{"formula": "BaSe3", "sg": "C2/m", "xc": "DFT-LDA", "lowest optical phonon at the zone centre (negative if imaginary) [cm⁻¹]": -125.5}
{"formula": "SrZnGa", "sg": "P6_3/mmc", "xc": "HSE", "remark": "doubtful: it relaxed to a cell whose proportions differ from the given one's by over 8%", "lowest optical phonon at the zone centre (negative if imaginary) [cm⁻¹]": 44.79}
{"formula": "InGeTe2", "sg": "R-3m", "case": "+3% biaxial strain in the (0001) plane", "xc": "PET-OMAD-S (machine-learned potential)", "lowest optical phonon at the zone centre (negative if imaginary) [cm⁻¹]": 57.26}
{"formula": "Cd2HgSnS4", "sg": "Pmm2", "case": "lattice parameters set to Cd2HgZnS4 values", "xc": "GGA-PBEsol", "lowest optical phonon at the zone centre (negative if imaginary) [cm⁻¹]": -72.32}
{"formula": "ordered Hg0.375Cd0.625S", "sg": "R3m", "xc": "PET-MAD-S 1.6 (machine-learned potential)", "lowest optical phonon at the zone centre (negative if imaginary) [cm⁻¹]": 13.95, "mean lattice thermal conductivity at 300 K [W/(m K)]": 1.336, "lattice thermal conductivity across the c axis at 300 K [W/(m K)]": 1.552, "lattice thermal conductivity along the c axis at 300 K [W/(m K)]": 0.903, "mean lattice thermal conductivity at 300 K with a single isotope of each element [W/(m K)]": 1.350}
{"formula": "ZnTa2O6", "sg": "Imm2", "xc": "GGA-PBEsol", "lowest optical phonon at the zone centre (negative if imaginary) [cm⁻¹]": 88.36, "mean electronic relative permittivity": 5.665, "mean lattice thermal conductivity at 300 K [W/(m K)]": 4.964, "mean lattice thermal conductivity at 300 K with a single isotope of each element [W/(m K)]": 4.976, "long-wavelength refractive index (mean over directions)": 2.380}
{"formula": "CaZnSn", "sg": "P6_3mc", "case": "under 0.5 GPa pressure", "xc": "PET-MAD-S 1.6 (machine-learned potential)", "lowest optical phonon at the zone centre (negative if imaginary) [cm⁻¹]": 89.19}
{"formula": "Hf2PtSe3STe2", "sg": "Cm", "case": "+1% biaxial strain parallel to (001)", "xc": "rVV10", "lowest optical phonon at the zone centre (negative if imaginary) [cm⁻¹]": 37.42}
{"formula": "LaMnFeGe2", "sg": "I-4m2", "xc": "r²SCAN", "lowest optical phonon at the zone centre (negative if imaginary) [cm⁻¹]": 79.85}
{"formula": "L12 PtAu3", "xc": "r²SCAN", "lowest optical phonon at the zone centre (negative if imaginary) [cm⁻¹]": 88.50, "electron-phonon coupling constant λ": 0.183, "electrons' mean free path at 300 K [nm]": 26.82}
{"formula": "KBaSrO6I", "sg": "R3", "xc": "GGA-PBEsol", "lowest optical phonon at the zone centre (negative if imaginary) [cm⁻¹]": 93.50, "mean electronic relative permittivity": 3.150, "long-wavelength refractive index (mean over directions)": 1.775, "birefringence (extraordinary less ordinary index)": -0.068}
{"formula": "FrK2F3", "sg": "P-3m1", "case": "+1.2% uniaxial strain along [0001]", "xc": "r²SCAN", "lowest optical phonon at the zone centre (negative if imaginary) [cm⁻¹]": 51.75, "mean electronic relative permittivity": 2.175, "long-wavelength refractive index (mean over directions)": 1.475, "birefringence (extraordinary less ordinary index)": -0.031}
{"formula": "Y8Au", "sg": "P-62m", "xc": "SevenNet-l3i5 (machine-learned potential)", "lowest optical phonon at the zone centre (negative if imaginary) [cm⁻¹]": 46.35}
{"formula": "TiAs2O6F2", "sg": "P-3m1", "xc": "r²SCAN+D3(BJ)", "lowest optical phonon at the zone centre (negative if imaginary) [cm⁻¹]": -85.95}
{"formula": "In2GaP2Sb", "sg": "I-4m2", "case": "under 2 GPa pressure", "xc": "GGA-PBEsol", "lowest optical phonon at the zone centre (negative if imaginary) [cm⁻¹]": 34.10, "mean lattice thermal conductivity at 300 K [W/(m K)]": 8.730, "lattice thermal conductivity across the c axis at 300 K [W/(m K)]": 10.58, "mean lattice thermal conductivity at 300 K with a single isotope of each element [W/(m K)]": 8.808}
{"formula": "RhTeS2", "sg": "C2/m", "xc": "PET-OMat-S (machine-learned potential)", "lowest optical phonon at the zone centre (negative if imaginary) [cm⁻¹]": 63.96}
{"formula": "TaCoSn", "sg": "F-43m", "case": "lattice parameters set to VCoSn values", "xc": "DFT-LDA", "lowest optical phonon at the zone centre (negative if imaginary) [cm⁻¹]": 219.9}
{"formula": "YScCS", "sg": "R3m", "xc": "PET-OMat-S (machine-learned potential)", "lowest optical phonon at the zone centre (negative if imaginary) [cm⁻¹]": 160.6}
{"formula": "MgO", "sg": "P3m1", "xc": "rigid-ion Morse (force field)", "lowest optical phonon at the zone centre (negative if imaginary) [cm⁻¹]": 77.45}
{"formula": "ordered CdSnP1.5Sb0.5", "sg": "C2", "case": "+3% biaxial strain parallel to (010)", "xc": "PET-OMat-S (machine-learned potential)", "lowest optical phonon at the zone centre (negative if imaginary) [cm⁻¹]": 47.64}
{"formula": "TaMo4", "sg": "R-3m", "xc": "GGA-PBEsol", "lowest optical phonon at the zone centre (negative if imaginary) [cm⁻¹]": 179.1}
{"formula": "Ti2CuAl3", "sg": "R-3m", "case": "+1.5% biaxial strain in the (11-20) plane", "xc": "GGA-PBEsol", "lowest optical phonon at the zone centre (negative if imaginary) [cm⁻¹]": 109.8}
{"formula": "Hf4AgN2S", "sg": "P-6m2", "xc": "GGA-PBEsol", "lowest optical phonon at the zone centre (negative if imaginary) [cm⁻¹]": 59.35, "resistivity from phonons at 300 K (in the basal plane) [μΩ cm]": 32.81, "resistivity from phonons at 300 K (along c) [μΩ cm]": 79.25, "electron-phonon coupling constant λ": 0.524, "electrons' mean free path at 300 K [nm]": 4.271}
{"formula": "ThTeF2", "sg": "Pmmn", "xc": "HSE", "lowest optical phonon at the zone centre (negative if imaginary) [cm⁻¹]": 63.62}
{"formula": "Mg2CdO3", "sg": "P4_2/mmc", "xc": "GGA-PBEsol", "lowest optical phonon at the zone centre (negative if imaginary) [cm⁻¹]": 35.41, "mean lattice thermal conductivity at 300 K [W/(m K)]": 8.434, "lattice thermal conductivity across the c axis at 300 K [W/(m K)]": 8.163, "lattice thermal conductivity along the c axis at 300 K [W/(m K)]": 8.977, "mean lattice thermal conductivity at 300 K with a single isotope of each element [W/(m K)]": 8.701}
{"formula": "ZrIrNiSi2", "sg": "I-4m2", "xc": "SevenNet-0 (machine-learned potential)", "lowest optical phonon at the zone centre (negative if imaginary) [cm⁻¹]": 100.4}
{"formula": "MnB2", "sg": "P6_3/mmc", "xc": "SevenNet-l3i5 (machine-learned potential)", "lowest optical phonon at the zone centre (negative if imaginary) [cm⁻¹]": 106.5}
{"formula": "BeZn7S5Se3", "sg": "P3m1", "xc": "r²SCAN", "lowest optical phonon at the zone centre (negative if imaginary) [cm⁻¹]": 31.67, "mean lattice thermal conductivity at 300 K [W/(m K)]": 13.99, "lattice thermal conductivity across the c axis at 300 K [W/(m K)]": 15.69, "lattice thermal conductivity along the c axis at 300 K [W/(m K)]": 10.61, "mean lattice thermal conductivity at 300 K with a single isotope of each element [W/(m K)]": 14.66}
{"formula": "Sc2HfMn", "sg": "P4/mmm", "xc": "MACE-MPA-0 (machine-learned potential)", "lowest optical phonon at the zone centre (negative if imaginary) [cm⁻¹]": 78.48}
{"formula": "Mg2PbGeAs4", "sg": "I-4", "xc": "MACE-MPA-0 (machine-learned potential)", "lowest optical phonon at the zone centre (negative if imaginary) [cm⁻¹]": 45.27}
{"formula": "CdHg2Be2O5", "sg": "R3m", "xc": "CHGNet 0.3.0 (machine-learned potential)", "lowest optical phonon at the zone centre (negative if imaginary) [cm⁻¹]": -69.11}
{"formula": "TiNiSi4", "sg": "P4/mmm", "xc": "SevenNet-0 (machine-learned potential)", "lowest optical phonon at the zone centre (negative if imaginary) [cm⁻¹]": 121.9}